DFT results

According to r²SCAN+U, NiMgFrF₆ (Imma) has an electron effective mass m_e* along the c direction of 2.4 mₑ and an electron effective mass along the a axis of 4.7 mₑ.
At the r²SCAN+rVV10 level, TbTlNa₂Cl₆ (R3) shows an electron eff. mass (ab plane) of 5.4 mₑ and an electron effective mass m_e* along the c direction of 2.9 mₑ.
At the r²SCAN+U level, SnIn₂FeO₆ (P1) shows an effective electron mass at 12° to the [101] direction of 0.23 mₑ and an effective mass of electrons in the plane perpendicular to that direction of 0.25 mₑ.
At the r²SCAN level, FeNa₂GeS₄ (I4̄) shows an electron eff. mass (ab plane) of 4.6 mₑ and an electron effective mass m_e* along the c direction of 3.6 mₑ.